DFT results

| Crystal | Space group | System | Functional | Result | experimental value |
|---|---|---|---|---|---|
| B1 O9 W1 Y3 | P63 | - | r2SCAN | CV,m at 50 K 36 J/(mol K); CV,m at 100 K 104 J/(mol K); CV,m at 200 K 199 J/(mol K); CV,m at 298 K 251 J/(mol K); CV,m at 600 K 314 J/(mol K); CV,m at 1000 K 335 J/(mol K) | - |
| Ru1 Si1 | Immm | - | r2SCAN | E_hull 45 meV per atom; cohesion energy 6.10 eV per atom; density of states at the Fermi level 0.38 per eV per atom; bare linear specific-heat coefficient γb 1.78 mJ/(mol K²); mass density 8.07 g/cm3 | Ru1 Si1 (cubic): density = 8.246 g/cm³ |
| Ba2Al2Si3 | C2/m | - | r2SCAN | E_hull 68 meV per atom; cohesion energy 3.97 eV per atom; density of states at the Fermi level 0.39 per eV per atom; bare linear specific-heat coefficient γb 6.44 mJ/(mol K²); mass density 3.63 g/cm3 | - |
| Cu1 O4 Sr1 | P-1 | - | r2SCAN | lattice vibrational entropy at 50 K 10.8 J/(mol K); lattice vibrational entropy at 100 K 37.8 J/(mol K); lattice vibrational entropy at 200 K 90.6 J/(mol K); lattice vibrational entropy at 298 K 133.2 J/(mol K); lattice vibrational entropy at 600 K 223.2 J/(mol K); lattice vibrational entropy at 1000 K 295.8 J/(mol K) | - |
| Be1 Rb1 Te3 Ti1 | P21/m | - | r2SCAN+rVV10 | E_hull 24 meV per atom; cohesion energy 3.70 eV per atom; density of states at the Fermi level 0.10 per eV per atom; bare linear specific-heat coefficient γb 1.44 mJ/(mol K²); mass density 4.82 g/cm3; SOC-corrected formation energy -0.831 eV per atom | - |
| LaMgSiH | P4/nmm | - | r2SCAN | E_hull 0.0 meV per atom; cohesion energy 3.81 eV per atom; density of states at the Fermi level 0.03 per eV per atom; bare linear specific-heat coefficient γb 0.28 mJ/(mol K²); mass density 4.26 g/cm3 | - |
| Al1 Hf1 Ru1 | Cmcm | - | r2SCAN | E_hull 76 meV per atom; cohesion energy 6.10 eV per atom; density of states at the Fermi level 0.51 per eV per atom; bare linear specific-heat coefficient γb 3.57 mJ/(mol K²); mass density 10.1 g/cm3; SOC-corrected formation energy -0.688 eV per atom | - |
| Li1 Na3 O6 Te1 Zn1 | C2 | - | r2SCAN | lattice vibrational entropy at 50 K 10 J/(mol K); lattice vibrational entropy at 100 K 48 J/(mol K); lattice vibrational entropy at 200 K 146 J/(mol K); lattice vibrational entropy at 298 K 232 J/(mol K); lattice vibrational entropy at 600 K 415 J/(mol K); lattice vibrational entropy at 1000 K 562 J/(mol K) | - |
| Pt1 Se2 | R-3m | - | r2SCAN+rVV10 | lattice vibrational entropy at 50 K 11.4 J/(mol K); lattice vibrational entropy at 100 K 34.2 J/(mol K); lattice vibrational entropy at 200 K 74.1 J/(mol K); lattice vibrational entropy at 298 K 101.4 J/(mol K); lattice vibrational entropy at 600 K 152.1 J/(mol K); lattice vibrational entropy at 1000 K 189.9 J/(mol K) | - |
| MoPt2Al4 | R-3m | - | PBEsol+DMFT | Sommerfeld coefficient γ 13.454 mJ/(mol K²) | - |
| TiVCu | P4/nmm | - | r2SCAN | cohesion energy 4.51 eV per atom; density of states at the Fermi level 0.80 per eV per atom; bare linear specific-heat coefficient γb 5.64 mJ/(mol K²); mass density 6.42 g/cm3 | - |
| As1 K1 | P212121 | - | r2SCAN, harmonic | zero-point energy (r2SCAN) 22.0 meV per atom; DFT (r2SCAN) vibrational entropy at T = 298 K 84.6 J/(mol K) | - |
| Nb2 Pd1 Ti3 | P4/mmm | - | r2SCAN | E_hull 50 meV per atom; cohesion energy 5.35 eV per atom; density of states at the Fermi level 1.03 per eV per atom; bare linear specific-heat coefficient γb 14.64 mJ/(mol K²); mass density 7.17 g/cm3 | - |
| Co4 Ni1 | Immm | (001) face, film 12.2 angstroms in thickness | PBEsol+DMFT | Sommerfeld coefficient γ 80.60 mJ/(mol K²) | - |
| Nb2 Ru1 Ta1 | F-43m | - | r2SCAN | E_hull 18 meV per atom; cohesion energy 7.04 eV per atom; density of states at the Fermi level 0.59 per eV per atom; bare linear specific-heat coefficient γb 5.56 mJ/(mol K²); mass density 11.7 g/cm3; SOC-corrected formation energy -0.266 eV per atom | - |
| corundum-type V2O3 | - | applied [0001]–[11-20] shear of +2.25% | PBEsol+DMFT | Sommerfeld coefficient γ 77.65 mJ/(mol K²) | - |
| Al1 Ni2 Zn1 | P4/mmm | - | r2SCAN | E_hull 0.0 meV per atom; cohesion energy 4.06 eV per atom; density of states at the Fermi level 0.48 per eV per atom; bare linear specific-heat coefficient γb 4.48 mJ/(mol K²); mass density 7.47 g/cm3 | - |
| S8 Ta4 Ti1 | P63/mmc | - | r2SCAN | E_hull 0.0 meV per atom; cohesion energy 6.00 eV per atom; density of states at the Fermi level 0.33 per eV per atom; bare linear specific-heat coefficient γb 10.0 mJ/(mol K²); mass density 7.17 g/cm3; SOC-corrected formation energy -1.370 eV per atom | - |
| Al8 Hf2 Pd1 | P4/mmm | - | r2SCAN | E_hull 44 meV per atom; cohesion energy 4.60 eV per atom; density of states at the Fermi level 0.36 per eV per atom; bare linear specific-heat coefficient γb 9.2 mJ/(mol K²); mass density 6.07 g/cm3; SOC-corrected formation energy -0.457 eV per atom | - |
| Au1 Ba2 Co1 | R3m | fixed Ba2IrAu cell | PBEsol+DMFT | Sommerfeld coefficient γ 31.112 mJ/(mol K²) | - |
| Cs1 Hg2 K1 Sb2 | P-3m1 | - | r2SCAN+rVV10 | E_hull 0.0 meV per atom; cohesion energy 1.93 eV per atom; density of states at the Fermi level 0.03 per eV per atom; bare linear specific-heat coefficient γb 0.42 mJ/(mol K²); mass density 6.24 g/cm3; SOC-corrected formation energy -0.494 eV per atom | - |
| Ge1 In2 La5 | Pbam | - | r2SCAN | E_hull 44 meV per atom; cohesion energy 4.15 eV per atom; density of states at the Fermi level 0.80 per eV per atom; bare linear specific-heat coefficient γb 15.12 mJ/(mol K²); mass density 6.50 g/cm3 | - |
| Ge3 Ni5 | C2/c | - | r2SCAN, harmonic | DFT (r2SCAN) vibrational entropy at T = 298 K 255.2 J/(mol K); frequency of the top phonon branch at Γ at the r2SCAN level, ignoring LO-TO splitting 315 cm⁻¹; r2SCAN imaginary soft-mode frequency (most negative value, 0 if none) 0 cm⁻¹; minimum optical phonon frequency at q = 0 (r2SCAN, imaginary given as negative) 30 cm⁻¹; average phonon frequency ⟨ω⟩ calculated with r2SCAN 179 cm⁻¹; zero-point energy (r2SCAN) 33.4 meV per atom | - |
| D022 VAl3 | I4/mmm | +3.6% shear strain between [100] and [001] | PBEsol+DMFT | Sommerfeld coefficient γ 3.100 mJ/(mol K²) | - |